{"formula": "HfNb2MoC4", "sg": "C2/m", "xc": "GGA-PBEsol", "volume of the unit cell (Z = 2) [Å³]": 176.7}